DFT (r2SCAN) predicts that VNi2Ir in I-4m2 has a distance between nearest nickel atoms of 2.56 Å, a shortest V–Ir distance of 2.56 Å and a shortest V–Ni distance of 2.56 Å. DFT (r2SCAN) predicts that Cr<sub>5</sub>Ge<sub>3</sub>C in P6<sub>3</sub>/mcm has a shortest Cr–C distance of 2.05 Å and a shortest Cr–Ge distance of 2.54 Å.